First-principles data

r²SCAN+rVV10 with HSE06 band edges run on CsTbZnSe3 (Cmcm), Zn on Tb's site finished: zero phonon line (electron capture at charge 0) = 2.10 eV, relaxation energy (electron capture at charge 0) = 0.83 eV, mean phonon energy (electron capture at charge 0) = 16 meV, lower bound on the Huang Rhys factor (electron capture at charge 0) = 52.8, classical barrier to nonradiative capture (electron capture at charge 0) = 0.49 eV, emission peak if radiative (electron capture at charge 0) = 1.27 eV
r²SCAN+rVV10 run on BaMgF₄ (Cmc2₁, orthorhombic) finished: energy of formation = -4.06 eV per atom
r2SCAN run on Y6Ge3S14 (P3) finished: volume = 21.4 Å³ per atom
r²SCAN+rVV10 run on Ga3AlP4 (P-43m) finished: net moment = 0.00 μB per atom
r2SCAN run on SiO₂ (C2/m, monoclinic) finished: shear modulus = 19 GPa, Young's modulus = 50 GPa [measured: SiO2 (amorphous, fused quartz): shear modulus 31 GPa (293 K); SiO2 (amorphous, silica glass): Young's modulus 69 GPa (fibre)]
r2SCAN run on LiEu₄B₃N₆ (Im-3m, cubic), neutral vacant Eu site, Eu-rich finished: unrelaxed formation energy = 3.07 eV, change of net moment = -9 μB
r²SCAN with HSE06 band edges run on SrCa₅O₆ (C2/m, monoclinic), vacant Ca site, on the 4g position, fractional coordinates 0, 0.33, 0 finished: transition level above valence band (-1/-2) = 1.39 eV, transition level below conduction band (-1/-2) = 3.80 eV
r²SCAN+U run on MnO₂ (P4₂/m, tetragonal), for T = 600 K finished: lattice thermal conductivity (a) = 9.6 W/(m K), lattice thermal conductivity (b) = 9.6 W/(m K), lattice thermal conductivity (c) = 37 W/(m K)
r2SCAN run on NiRuP₆ (C2/m, monoclinic) finished: field gradient Vzz (Ni) = -3.07 ×10²¹ V/m², field gradient's asymmetry (Ni) = 0.24, quadrupole coupling size (Ni) = 12.0 MHz, highest NQR line (Ni) = 6.08 MHz, field gradient Vzz (Ru) = -1.09 ×10²¹ V/m², field gradient's asymmetry (Ru) = 0.09
r²SCAN + spin-orbit coupling run on CHN₅O₃ (Cc, monoclinic) finished: valence spin splitting = 1 meV, conduction spin splitting = 0.00 meV
r2SCAN run on Sc₁₁Ge₁₀ (I4/mmm, tetragonal), for T = 300 K (remark: metallic, and in good metals electrons carry most of the heat; the lattice part leaves out scattering by electrons, so may be too high) finished: lattice thermal conductivity within one 100 nm grain (a) = 1.8 W/(m K), lattice thermal conductivity within one 100 nm grain (b) = 1.8 W/(m K), lattice thermal conductivity within one 100 nm grain (c) = 1.2 W/(m K)
r²SCAN shifted to the HSE06 gap run on Sr₂BiIrO₆ (R-3, rhombohedral) finished: computed onset above band gap = 0.09 eV, onset of direct absorption at 10 per μm = 1.36 eV, direct absorption at 589 nm = 47 per μm, efficiency of an ideal solar cell 0.5 μm thick by direct absorption = 30.8 %
r2SCAN run on Zr₃Ru₄Ga (P4/mmm, tetragonal) finished: nearest neighbours (Ru–Ga) = 2.69 Å, nearest neighbours (Zr–Ru) = 2.76 Å
r2SCAN run on SrAl₂GeO₆ (C2/c, monoclinic) finished: shear modulus = 29.9 GPa, Young's modulus = 76.5 GPa, Poisson ratio = 0.28, density = 3.71 g/cm³, hydrostatic bulk modulus = 48.5 GPa, universal anisotropy index = 3.3
r2SCAN run on LaRuRhH2 (C2/c) finished: energy of formation = -0.37 eV per atom
r2SCAN run on Ni₂Sc₂O₇ (Fd-3m, cubic), self-trapped electron (remark: no self-trapped carrier was found) finished: trapping energy = 0.00 eV
r2SCAN run on HfZnAl₂ (P4/mmm, tetragonal) finished: volume = 16.3 Å³ per atom
HSE06 run on Cu₃ZnNi₄V₁₆O₄₈ (C2, monoclinic) (remark: the magnetic order is undecided) finished: largest atomic moment = 1.71 μB, magnetisation = 0.13 T, lead of parallel spins over the best other order = 0.0 meV per magnetic atom
HSE06 run on BaCrF4 (I4/mcm) finished: computed band gap = 4.27 eV
r2SCAN run on La₂MgSn₂ (P4/mbm, tetragonal) finished: electrons per atom (filled shells, Sn 5p) = 3.1, band centre from the Fermi level (filled shells, Sn 5p) = -2.02 eV
r2SCAN run on MnCo7 (Fm-3m) finished: shear modulus = 68 GPa
r2SCAN run on HfZr₂Sb₃ (Cmcm, orthorhombic) finished: net spin moment (with spin-orbit coupling) = 0.36 μB per formula unit
r2SCAN run on MgSc2Te4 (Ama2) finished: transverse speed of sound in a polycrystal = 1.367 km/s, elastic Debye temperature = 136.6 K
r²SCAN+rVV10 run on RbLiReCl₆ (P-31c, trigonal) finished: net moment = 0.00 μB per atom